DFT results

We ran r2SCAN with HSE06 band edges on Be_{Cu} in tetragonal BeCu2SiSe4 [I-42m] (in the growth limit that most favours this defect) (remark: further charges may be stable) and found that its formation energy with Fermi level at valence band top (charge +1) is 0.09 eV. When K2WBr4F2 [C2/m] is calculated with r2SCAN+U+rVV10, the largest spin moment within a sphere is 0.86 μB. When F-43m InSb(110) on P42/mnm ZnF2(100) is calculated with r2SCAN+rVV10, the work of separation is 0.539 J/m², the shortest distance across is 2.27 Å and the interface dipole is -0.898 eV. We ran r2SCAN+U on Sr7Cu16ZnO24 [P1] and found that its formation energy is -1.49 eV/atom.